{"formula": "TiO₂(101) [I4₁/amd]/cubic K₂Pt(110) interface", "xc": "r2SCAN+rVV10", "W_sep [J/m2]": 1.06, "closest atomic contact across the interface [Å]": 2.39, "dipole potential step across the interface [eV]": 2.61}
{"formula": "α-Al(111)/tetragonal MnAl(201) interface, coincidence cell 4", "xc": "r2SCAN+rVV10", "W_sep [J/m2]": 2.83, "closest atomic contact across the interface [Å]": 2.54, "work function of Al minus that of MnAl [eV]": -0.0829}
{"formula": "Cu(111) on MoO3(100) (molybdite structure)", "xc": "r2SCAN+rVV10", "remark": "this method failed a lab check: a work of adhesion's change between two substrates", "W_sep [J/m2]": 0.93, "min(W_sep, 2γ_metal) [J/m2]": 0.93, "contact angle [°]": 120}
{"formula": "Pnnm NiSb2(010) on I4/mcm CuAl2(110), fit 4", "xc": "r2SCAN+rVV10", "W_sep [J/m2]": 1.39, "closest atomic contact across the interface [Å]": 2.37, "work function of NiSb₂ minus that of CuAl₂ [eV]": 0.0924}
{"formula": "ε-Cu₁₅Si₄(110)/hexagonal Hf₅Al₃N(101̄0) interface", "xc": "r2SCAN+rVV10", "W_sep [J/m2]": 3.48, "closest atomic contact across the interface [Å]": 2.33, "work function of Cu₁₅Si₄ minus that of Hf₅Al₃N [eV]": -0.28}
{"formula": "Ti(0001)/ZrSi(210)", "xc": "r2SCAN+rVV10", "remark": "this method failed its lab check", "W_sep [J/m2]": 3.77, "min(W_sep, 2γ_metal) [J/m2]": 3.77, "contact angle [°]": 55}
{"formula": "Ia-3 Lu2O3(100) on Fm-3m BaS(100)", "xc": "r2SCAN+rVV10", "W_sep [J/m2]": 1.38, "closest atomic contact across the interface [Å]": 2.45, "dipole potential step across the interface [eV]": -0.613}
{"formula": "wolframite-type ZnWO₄(010)/trigonal La₂O₃(0001) interface", "xc": "r2SCAN+rVV10", "W_sep [J/m2]": 0.755, "closest atomic contact across the interface [Å]": 1.97, "dipole potential step across the interface [eV]": 0.779}
{"formula": "tetragonal AgGaS₂(110)/rhombohedral YOF(0001) interface", "xc": "r2SCAN+rVV10", "W_sep [J/m2]": 0.392, "closest atomic contact across the interface [Å]": 1.87, "dipole potential step across the interface [eV]": 1.24}
{"formula": "cubic InSb(110)/orthorhombic PrScO₃(100) interface", "xc": "r2SCAN+rVV10", "W_sep [J/m2]": 0.52, "closest atomic contact across the interface [Å]": 2.08, "dipole potential step across the interface [eV]": 0.87}
{"formula": "olivine-type BeAl₂O₄(101)/hexagonal WSe₂(0001) interface", "xc": "r2SCAN+rVV10", "W_sep [J/m2]": 0.421, "closest atomic contact across the interface [Å]": 2.36, "dipole potential step across the interface [eV]": 0.263}
{"formula": "rhombohedral MgPdF₆(112̄0)/monoclinic In₂Ge₂O₇(110) interface", "xc": "r2SCAN+rVV10", "W_sep [J/m2]": 0.657, "closest atomic contact across the interface [Å]": 1.92, "dipole potential step across the interface [eV]": 0.688}
{"formula": "rhombohedral Bi₂Se₃(0001)/trigonal Ge₂Sb₂Te₅(0001) interface", "xc": "r2SCAN+rVV10", "W_sep [J/m2]": 0.33, "closest atomic contact across the interface [Å]": 3.72}
{"formula": "F-43m BAs(110) on P-3m1 ZrSe2(0001)", "xc": "r2SCAN+rVV10", "W_sep [J/m2]": 0.29, "closest atomic contact across the interface [Å]": 3.50, "dipole potential step across the interface [eV]": -0.16}
{"formula": "tetragonal SnO(001)/cubic BaSe(100) interface", "xc": "r2SCAN+rVV10", "W_sep [J/m2]": 0.294, "closest atomic contact across the interface [Å]": 3.71, "dipole potential step across the interface [eV]": 0.290}
{"formula": "F-43m GaAs(110) on R-3 CaSnO3(10-14)", "xc": "r2SCAN+rVV10", "W_sep [J/m2]": 1.34, "closest atomic contact across the interface [Å]": 1.90, "dipole potential step across the interface [eV]": 0.585}